DFT results

We ran MS2 on C4Cr4Sc in I4/m (at a pressure of 2 GPa) and found that its density of states N(E) averaged over approximately E_F ± 0.2 eV is 0.744 states/eV per atom.
We ran LDA on HfNbSe6Sr2 in P4/mmm and found that its density of states N(E) averaged over approximately E_F ± 0.2 eV is 0.295 states/eV per atom.
When molybdenum monoboride in I4_1/amd is calculated with SCAN+rVV10, the density of states N(E) averaged over approximately E_F ± 0.2 eV is 0.305 states/eV per atom.
When MoNb2V3 in R-3m is calculated with PBEsol (remark: doubtful: the average over energy may be far from the value at the Fermi level itself, and can even change the other way), the density of states N(E) averaged over approximately E_F ± 0.2 eV is 0.832 states/eV per atom.
We ran HSE06 on Co2Ni5Sn in I4/mmm (at a pressure of 10 GPa) and found that its density of states N(E) averaged over approximately E_F ± 0.2 eV is 0.350 states/eV per atom, its spin polarisation near the Fermi level is -34.30 % and its largest local magnetic moment (spin contribution) is 2.224 Bohr magnetons.
We ran rMS-RPBEl on GeNiSiY in Cmcm and found that its density of states N(E) averaged over approximately E_F ± 0.2 eV is 0.354 states/eV per atom.
When ordered In0.2Ga0.8Bi in I-4m2 is calculated with r2SCAN+SOC, the density of states N(E) averaged over approximately E_F ± 0.2 eV is 0.116 states/eV per atom.
When the (110) surface of ScZr2Zn3 in P4/mmm (9.3 Å film) is calculated with r2SCAN+D3(BJ)+SOC, the density of states N(E) averaged over approximately E_F ± 0.2 eV is 0.881 states/eV per atom.
When F5O2Pd in P1 (-2.4% uniaxial strain parallel to [001]) is calculated with r2SCAN+D3(BJ), the density of states N(E) averaged over approximately E_F ± 0.2 eV is 0.644 states/eV per atom, the strain energy is 0.747 meV per atom and the uniaxial stress (+ tensile, − compressive) is -0.855 GPa.
When Ca2NiAu3Ga4 in P-4m2 (+1.2% biaxial strain in the (100) plane) is calculated with LDA, the density of states N(E) averaged over approximately E_F ± 0.2 eV is 0.478 states/eV per atom.
We ran r²SCAN on Si3TaTi2 in P2/m and found that its density of states N(E) averaged over approximately E_F ± 0.2 eV is 0.614 states/eV per atom, its directionally averaged bare plasma frequency is 6.085 eV and its ρ × λ (directional average) is 8.188 10⁻¹⁶ Ω m².
When Ir2Ta in Cmcm is calculated with BLYP, the density of states N(E) averaged over approximately E_F ± 0.2 eV is 0.631 states/eV per atom.
We ran PBEsol on SrMgIrGa in R3m (on the lattice of SrMgNiGa) and found that its density of states N(E) averaged over approximately E_F ± 0.2 eV is 0.535 states/eV per atom, its directionally averaged bare plasma frequency is 4.521 eV, its intraband plasma energy for polarisation parallel to the basal plane is 5.394 eV, its free-carrier plasma energy in the c direction is 1.775 eV, its ρ × λ (directional average) is 16.01 10⁻¹⁶ Ω m² and its basal-plane ρλ is 11.71 10⁻¹⁶ Ω m².
We ran AM05 on CoAu2CuSn2 in Immm (+1.5% uniaxial strain along [100]) (remark: not the ground state) and found that its density of states N(E) averaged over approximately E_F ± 0.2 eV is 0.671 states/eV per atom, its spin polarisation near the Fermi level is -35.93 % and its largest local magnetic moment (spin contribution) is 0.896 Bohr magnetons.
We ran SCAN+rVV10 on Zr2VSi2 in P4/mbm and found that its density of states N(E) averaged over approximately E_F ± 0.2 eV is 0.514 states/eV per atom.
When W2AlC in P63/mmc (+3.38% shear strain between [11-20] and [0001]) is calculated with HSE06, the density of states N(E) averaged over approximately E_F ± 0.2 eV is 0.429 states/eV per atom, the strain energy is 6.852 meV per atom and the shearing stress (τ) is 4.783 GPa.